crystal, symmetry, case, theory, net magnetic moment of the vacancy supercell relative to the pristine supercell [μB]
Ti4GaC3, P63/mmc, neutral Ga vacancy, DFT-r2SCAN, 0.00
Ag₃Cd₂In₃Se₈, "P4̄, No. 81", neutral selenium vacancy (V_Se), r²SCAN+rVV10, 0.00
AgBaBi, "P6₃/mmc, No. 194", neutral bismuth vacancy (V_Bi), r²SCAN+rVV10, 0.00